Calculated properties

Task: estimate the r²SCAN result for orthorhombic yttrium chromate(VI) (Pba2).
Answer: formation energy relative to the convex hull 0.0 meV/atom, cohesive energy (E$_{coh}$) 5.60 eV atom⁻¹ and mass density 3.39 g/cm³

Task: estimate the GGA-PBEsol result for CuAu-ordered silver indium disulfide.
Answer: lowest optical phonon frequency at Γ (imaginary shown as negative) 37.92 cm-1, orientation-averaged phonon thermal conductivity at 300 K 2.064 W/m-K, κ$_{ph}$(300 K) perpendicular to the c axis 2.286 W/m-K, κ$_{ph}$ ∥ c at 300 K 1.621 W/m-K and mean κ$_{lat}$ of the monoisotopic crystal at T = 300 K 2.071 W/m-K

Q: What does DD-RSH-CAM give for Va$_\text{O}$ in monoclinic calcium pyrovanadate (C2/m) (Wyckoff position 2c at (0, 0, 0.5)) (remark: further charges may be stable)?
A: The (2+/1+) charge transition level above the VBM is 3.87 eV and the (1+/0) charge transition level above the VBM is 6.61 eV.

Q: What does CAM-B3LYP give for trigonal PtS$_{3}$Se$_{3}$Sn$_{2}$ (P3m1) (remark: doubtful: the step to a band edge, which was taken from another method's bands, may not hold here)?
A: The theoretical band gap is 3.5 eV.

Q: What does GGA-PBEsol give for hexagonal BGaInP$_{3}$ (P6$_{3}$mc) ((0001) in-plane biaxial strain of -2%)?
A: The lowest optical phonon frequency at Γ (imaginary shown as negative) is 37.41 cm-1.

Task: estimate the r²SCAN result for orthorhombic Ir$_{2}$ScSn$_{2}$ (Pmmn).
Answer: principal component of the electric field gradient at the scandium site 3.16 ×10²¹ V/m², EFG asymmetry (Sc) 0.60, Sc NQCC (absolute value) 16.8 MHz and highest ν$_{NQR}$(Sc) 3.47 MHz

Q: What does r2SCAN+rVV10 give for P63/mmc MoTe2(0001) on R-3 YI3(0001)?
A: The work of separation (WoS) is 0.21 J/m², the shortest interatomic distance across the interface is 3.94 Å and the interface dipole potential is 0.08 eV.

Task: estimate the r²SCAN result for Ag3ZnF6 (P21/c).
Answer: stiffness coefficient c$_{46}$ 7.1 GPa

Task: estimate the r²SCAN result for hexagonal Rh$_{2}$Sn$_{3}$Y$_{3}$ (P$\bar{6}$2m).
Answer: reflection dip wavelength λ$_{dip}$ 470 nm and minimum reflectance of the dip 45 %

Q: What does HSE06+BSE give for monoclinic GeO$_{6}$SnTi$_{2}$ (Pm)?
A: The electron–hole binding energy of the lowest direct excitonic state is 0.638 eV, the optical gap (lowest bright exciton) is 2.884 eV and the BSE refractive index at 589 nm is 2.483.

Q: What does r²SCAN give for trigonal F$_{6}$HgRbSc (P312)?
A: The ε(0) is 8.

Task: estimate the r²SCAN result for hexagonal PSn$_{2}$Zr$_{6}$ (P$\bar{6}$2m).
Answer: unscreened Drude plasma energy 2.25 eV, minimum Drude plasma frequency over polarization directions 1.47 eV, energy of the lowest plasmon mode 16.66 eV, LSPR quality factor −ε′/ε″ (λ = 633 nm) 0.24, solar energy absorption of an opaque layer 45 % and visible light transmission (VLT) through a 10 nm film 31 %